crystal & space group & case & theory & energy in LDA above the lower structure in its try's report [meV per atom] \\
\hline
lanthanum iridium phosphide LaIrP & I41md, no. 109 & compare: structure & LDA against the same structure & 24 \\